compound  space group  theory  result
Ag2CdO4  I41/amd, no. 141  r²SCAN, harmonic  max. phonon freq. (r2SCAN) 634 cm-1; lowest cell-doubling phonon frequency (r2SCAN, negative if imaginary) 21 cm-1; band-edge frequency ratio f_upper/f_lower of the first phononic bandgap calculated with r2SCAN (1 if no gap exists) 1.15; RMS displacement of Ag along one axis at 0 K (r2SCAN) 0.0373 Å; average vibrational frequency of Ag (r2SCAN) 194 cm-1; Ag-sublattice mean force constant at the r2SCAN level 386 N/m
Sc2CoCuSn2  P-4m2, no. 115  r²SCAN, harmonic  max. phonon freq. (r2SCAN) 240 cm-1; lowest cell-doubling phonon frequency (r2SCAN, negative if imaginary) 69 cm-1; band-edge frequency ratio f_upper/f_lower of the first phononic bandgap calculated with r2SCAN (1 if no gap exists) 1; RMS displacement of Sn along one axis at 0 K (r2SCAN) 0.0352 Å; average vibrational frequency of Sn (r2SCAN) 128 cm-1; Sn-sublattice mean force constant at the r2SCAN level 124 N/m